When Al on Mg's site in Mg2CdO3 (P-3m1) (in the growth that favours it most) is calculated with r²SCAN with HSE06 band edges (remark: further charges may be stable), the formation energy in the +1 charge state with the Fermi level at the valence band maximum is -2.22 eV and the formation energy in the 0 charge state with the Fermi level at the valence band maximum is 1.40 eV.
When antisite Ag on the Ga sublattice (AgGa) in Ag₂BGaO₄ (I4̄) (assuming phase equilibrium with the bulk decomposition products) is calculated with r²SCAN with HSE06 band edges, the formation energy in the -1 charge state with the Fermi level at the valence band maximum is 2.58 eV and the formation energy in the -2 charge state with the Fermi level at the valence band maximum is 4.83 eV.